Computed values

Crystal; Space group; Method; Remark; Pugh ratio (K/G); Longitudinal sound velocity [km s⁻¹]; Sound velocity vT (shear mode) [km s⁻¹]; Average acoustic velocity [km s⁻¹]; θ_Debye [K]; Amorphous limit of the lattice thermal conductivity [W/m-K]
tetragonal Al4InZn3Ca2; P-4m2, #115; r2SCAN meta-GGA; metallic, and in good metals electrons carry most of the heat; 1.52; 5.38; 3.19; 3.53; 386; 0.88